Computed values

Crystal & Symmetry & Case & experimental value & Method & Remark & Result \\
\hline
DyPd2Si2 & I4/mmm & - & - & r²SCAN & - & bulk elastic modulus 144 GPa \\
orthorhombic C₁₀H₁₀BiN₁₁ & #36 & - & - & HSE & - & computed min. direct gap 4.02 eV; computed energy gap including spin-orbit interaction 3.49 eV; computed lowest direct bandgap including spin-orbit interaction 3.53 eV \\
triclinic Ga₂HgSe₃S & #1 & - & - & r2SCAN+rVV10 & - & formation energy -0.61 eV per atom \\
orpiment (As₂S₃) & #14 & neutral S vacancy (V_S), Wyckoff position 4e at (0.39, 0.62, 0.9), S-rich limit & - & r2SCAN+rVV10 & - & unrelaxed defect formation energy 1.72 eV; net magnetic moment change Δμ 0.0 μB \\
tetragonal NiRu₂Si & #123 & - & - & r²SCAN & - & volume 12.1 Å^3/atom \\
Bi4Te3 & R-3m & - & Bi4Te3 (pilsenite, R-3m): density 8.45 g/cm³ & r2SCAN+D3(BJ) & - & ρ 8.255 g/cm3; average distance from each atom to its closest neighbor 3.088 Å; length of lattice vector a 4.441 Å; unit-cell edge length c 86.12 Å; first-shell ⟨d⟩ at the Te site 3.164 Å \\
trigonal CdBi₂Ba₃O₉ & #164 & - & - & r²SCAN & - & 5p orbital population per Ba atom (occupied states) 5.9; normalized first moment of the occupied Ba 5p projected density of states about EF -10.86 eV; 6s orbital population per Bi atom (occupied states) 0.9; normalized first moment of the occupied Bi 6s projected density of states about EF -8.73 eV; 6p orbital population per Bi atom (occupied states) 1.1; normalized first moment of the occupied Bi 6p projected density of states about EF -3.94 eV \\
rhombohedral Bi₂Ge₃Se₆ & #160 & - & - & r2SCAN+rVV10 & may be too low, without LO-TO splitting & high-frequency edge of the phonon DOS 227 cm-1 \\
orthorhombic NaCm(CO₃)₂ & #26 & - & - & r²SCAN & - & E_above_hull 0.0 meV atom⁻¹; cohesive energy 5.94 eV per atom; ρ 5.67 g/cm3; total magnetic moment 0.00 μB per formula unit; formation energy per atom including spin-orbit coupling -2.213 eV per atom \\
hexagonal SnRhTi & #189 & - & - & r²SCAN & - & real part of the dielectric function at 633 nm 11; dielectric loss factor ε″ at 633 nm wavelength 29 \\
orthorhombic GaAuCa₂ & #38 & - & - & r²SCAN & - & ρλ along the worst axis 21.4 ×10⁻¹⁶ Ω m² \\
trigonal SnCa₂Br₆ & #162 & 300 K & - & r2SCAN+rVV10 & - & median phonon mean free path for heat conduction 7.6 nm; median speed of heat-carrying phonons 1.4 km s⁻¹; median τph (heat carriers) 5.4 ps \\
KZnAlF6 & Pnma & - & - & r²SCAN & - & E_above_hull 0.0 meV atom⁻¹; cohesive energy 4.55 eV per atom; ρ 3.53 g/cm3 \\
Al2BAs3 & I-4m2 & - & - & r²SCAN & - & volume 19.7 Å^3/atom \\
orthorhombic Pt₂PdAgO₆ & #65 & - & - & r²SCAN & - & formation energy -0.58 eV per atom \\
hexagonal AuHf₄GeN₂ & #187 & - & - & r²SCAN & - & 5d orbital population per Hf atom (occupied states) 2.8; normalized first moment of the occupied Hf 5d projected density of states about EF -3.39 eV; 5d orbital population per Au atom (occupied states) 9.5; normalized first moment of the occupied Au 5d projected density of states about EF -4.96 eV; 4s orbital population per Ge atom (occupied states) 1.4; normalized first moment of the occupied Ge 4s projected density of states about EF -9.27 eV \\
orthorhombic Bi₂CoY₅ & #62 & - & - & r2SCAN+rVV10 & - & saturation magnetisation μ_0M_s 0.017 T; spin polarisation at the Fermi level -63 % \\
tetragonal CuScP₂ & #129 & - & - & r²SCAN & - & plasma frequency 5.15 eV; RMS Fermi velocity 9.14 ×10⁵ m/s; λ × ρ0 18.6 ×10⁻¹⁶ Ω m²; minimum plasma frequency 1.55 eV; ħω_p (max) 6.22 eV; ρλ along the most favorable axis 12.9 ×10⁻¹⁶ Ω m² \\
monoclinic RuPtLi₄O₆ & #5 & - & - & r²SCAN & - & principal component of the electric field gradient at the ruthenium site 21.2 ×10²¹ V/m²; (Vxx − Vyy)/Vzz at the Ru site 0.17; Ru NQCC (absolute value) 236 MHz; highest nuclear quadrupole resonance frequency of ruthenium 70.3 MHz \\
Ge(TeO3)2 & P21/c & interstitial Te, in the growth that favours it most & - & r2SCAN with HSE06 band edges & further charges may be stable & formation energy at the VBM for charge state +4 -4.42 eV; formation energy at the VBM for charge state +3 -3.22 eV; formation energy at the VBM for charge state +2 -2.43 eV; formation energy at the VBM for charge state +1 0.11 eV; formation energy at the VBM for charge state 0 2.76 eV; formation energy at the VBM for charge state -1 7.77 eV \\
MnNp2N3 & Immm & - & - & r²SCAN & - & real part of the dielectric function at 633 nm 5.1; dielectric loss factor ε″ at 633 nm wavelength 10 \\
TaVS6 & Pm & - & - & r²SCAN & - & ρ 4.73 g/cm3; E_compound − E_competing phases 48 meV atom⁻¹; cohesive energy 4.63 eV per atom; total DOS at the Fermi energy 0.21 per eV per atom \\
cubic BiPt₆₃ & #225 & - & - & r²SCAN & - & bulk elastic modulus 258 GPa \\
DyPdGa2 & Cmcm & (110) surface, ending in Dy over Pd & - & r²SCAN & - & perpendicular relaxation of the outermost dysprosium atoms away from the slab's central plane -0.25 Å \\
V3W3Cr2 & Immm & - & - & r²SCAN & - & magnitude of the Cr spin magnetic moment with spin-orbit coupling 0.63 μB \\
tetragonal AlCrSc₂C & #123 & - & - & r²SCAN & - & Cr NQCC (absolute value) 50.7 MHz; highest nuclear quadrupole resonance frequency of chromium 25.4 MHz; principal component of the electric field gradient at the aluminum site -0.56 ×10²¹ V/m²; (Vxx − Vyy)/Vzz at the Al site 0.00; Al NQCC (absolute value) 1.99 MHz; highest nuclear quadrupole resonance frequency of aluminum 0.598 MHz \\
LaNiCN & P4/nmm & - & - & r²SCAN & - & ρλ along the worst axis 74.7 ×10⁻¹⁶ Ω m² \\
orthorhombic SnBi₂S₄ & #62 & - & - & r2SCAN+rVV10 & - & average Bader volume of Bi 22.3 Å^3; average Bader volume of Sn 22.7 Å^3; average Bader volume of S 26.5 Å^3 \\
monoclinic GaBa₂GeP & #11 & - & - & r2SCAN+rVV10 & - & elastic stiffness constant C11 43.3 GPa; elastic stiffness constant C12 15.2 GPa; elastic stiffness constant C13 25.2 GPa; elastic stiffness constant C22 83.7 GPa; elastic stiffness constant C23 19.2 GPa; elastic stiffness constant C33 57.1 GPa \\
brizziite (NaSbO₃) & - & - & - & r²SCAN & - & formation energy -1.79 eV per atom \\
monoclinic Ca₃Li₄Si₂N₆ & #12 & - & - & r²SCAN & - & rms displacement u_rms of Si along [100] at T = 298 K 0.059 Å; Si rms displacement from equilibrium along b, ⟨u_b²⟩^(1/2), at 298 K 0.058 Å; rms thermal displacement of Si atoms parallel to c at 298 K 0.061 Å; rms displacement u_rms of N along [100] at T = 298 K 0.074 Å; N rms displacement from equilibrium along b, ⟨u_b²⟩^(1/2), at 298 K 0.078 Å; rms thermal displacement of N atoms parallel to c at 298 K 0.073 Å \\
ThCr2Si2-type Ir₂CeSi₂(001) slab & - & half a plane of Ce termination above Si & - & r²SCAN & - & directionally averaged tensile surface stress 0.7 N/m \\